Simulation summary

Q: What does r2SCAN meta-GGA give for Sc₂AuSn [F4̄3m, no. 216]?
A: The unit cell volume (Z = 4) is 337.5 Å³ and the volume per atom is 21.09 Å³.

Q: What does r2SCAN meta-GGA give for SrRu₂Te₅ [C2/c, no. 15]?
A: The unit cell volume is 1761 Å³, the number of atoms in the cell is 64 and the volume per atom is 27.51 Å³.

Q: What does r²SCAN+D4 give for C₂I₅Cl₉ [P1, no. 1]?
A: The unit cell volume (16 atoms) is 534.4 Å³ and the volume per atom is 33.40 Å³.

Task: estimate the r2SCAN meta-GGA result for CaZnTa₂N₂O₄ [I4̄2m, no. 121].
Answer: unit cell volume (Z = 2) 234.3 Å³